Computed values

Q: What does PET-OMat-S (machine-learned potential) give for MnCoAl (P4/nmm)?
A: The conventional cell volume (Z = 2) is 69.70 Å³.

Q: What does optB88-vdW give for Cs3Sr (Pm-3m)?
A: The conventional cell volume (4 atoms) is 368.5 Å³.

Task: estimate the PBE result for Sc2CN (P4/mmm).
Answer: conventional cell volume (Z = 1) 48.53 Å³

Task: estimate the LDA result for NiCo3Si8 (Cmmm).
Answer: conventional cell volume 295.0 Å³ and number of formula units Z 2

Task: estimate the rigid-ion Morse (force field) result for ZrO2 (Pbcn).
Answer: conventional cell volume (Z = 4) 151.6 Å³

Task: estimate the LAK result for rock-salt ZrN (Fm-3m).
Answer: conventional cell volume (Z = 4) 98.92 Å³

Task: estimate the r2SCAN result for Rh2Al8Ge (C2/m).
Answer: conventional cell volume 340.8 Å³ and number of formula units Z 2

Q: What does PBEsol give for IrPd2AgO6 (R3)?
A: The conventional cell volume (hexagonal axes) is 348.2 Å³ and the number of atoms in the cell is 30.

Q: What does vdW-DF-C09 give for Na2H2OSe (Pm)?
A: The conventional cell volume is 93.63 Å³ and the number of formula units Z is 1.

Task: estimate the PET-OMAD-S (machine-learned potential) result for HfZr (C2/m).
Answer: conventional cell volume 176.6 Å³ and number of formula units Z 4

Task: estimate the PET-MAD-S 1.6 (machine-learned potential) result for Lu2GaScO6 (P-6m2).
Answer: conventional cell volume 124.5 Å³ and number of formula units Z 1

Task: estimate the PBEsol result for In3C2 (R-3m).
Answer: conventional cell volume (hexagonal axes) 237.4 Å³ and number of formula units Z 3